First-principles data

r2SCAN gives Ta2Nb3Au (No. 123) (remark: metallic, and in good metals electrons carry most of the heat) a bulk over shear modulus of 4.32, a longitudinal sound speed of 4.40 km/s, a transverse sound speed of 1.85 km/s, a mean sound speed of 2.09 km/s, a Debye temperature of 238 K and a minimum lattice thermal conductivity of 0.66 W/(m K).
r2SCAN predicts that NaMg4V3O12 (No. 122) has a bulk over shear modulus of 2.04, a longitudinal sound speed of 7.55 km/s, a transverse sound speed of 4.11 km/s, a mean sound speed of 4.59 km/s, a Debye temperature of 609 K and a minimum lattice thermal conductivity of 1.7 W/(m K).
r2SCAN gives CaBi2O5 (No. 61) a bulk over shear modulus of 2.02, a longitudinal sound speed of 4.31 km/s, a transverse sound speed of 2.35 km/s, a mean sound speed of 2.62 km/s, a Debye temperature of 314 K and a minimum lattice thermal conductivity of 0.81 W/(m K).
r2SCAN gives Cu7GaAl4 (No. 2) (remark: metallic, and in good metals electrons carry most of the heat) a bulk over shear modulus of 1.98, a longitudinal sound speed of 5.83 km/s, a transverse sound speed of 3.20 km/s, a mean sound speed of 3.57 km/s, a Debye temperature of 455 K and a minimum lattice thermal conductivity of 1.3 W/(m K).
r2SCAN predicts that CaCu2Al5 (No. 71) (remark: metallic, and in good metals electrons carry most of the heat) has a bulk over shear modulus of 1.42, a longitudinal sound speed of 6.77 km/s, a transverse sound speed of 4.08 km/s, a mean sound speed of 4.51 km/s, a Debye temperature of 521 K and a minimum lattice thermal conductivity of 1.2 W/(m K).
r2SCAN predicts that Ba2PdTeO6 (No. 12) has a bulk over shear modulus of 3.18, a longitudinal sound speed of 4.68 km/s, a transverse sound speed of 2.20 km/s, a mean sound speed of 2.48 km/s, a Debye temperature of 299 K and a minimum lattice thermal conductivity of 0.83 W/(m K).
r2SCAN+U gives Sr3CoRhO6 (No. 15) a bulk over shear modulus of 2.11, a longitudinal sound speed of 5.69 km/s, a transverse sound speed of 3.07 km/s, a mean sound speed of 3.42 km/s, a Debye temperature of 429 K and a minimum lattice thermal conductivity of 1.2 W/(m K).
r2SCAN predicts that alpha-Li2ZnGeS4 has a bulk over shear modulus of 2.08, a longitudinal sound speed of 5.07 km/s, a transverse sound speed of 2.74 km/s, a mean sound speed of 3.06 km/s, a Debye temperature of 336 K and a minimum lattice thermal conductivity of 0.80 W/(m K).